Simulation summary

DFT (r2SCAN) predicts that Na2Cd2O3 in #14 has a shortest Cd–O bond length of 2.18 Å and a shortest Na–O bond length of 2.30 Å.
DFT (r2SCAN) predicts that MnAlBSnO6 in #146 (remark: doubtful: it includes the strain energy of another functional's geometry) has an enthalpy of formation of -2.30 eV/atom.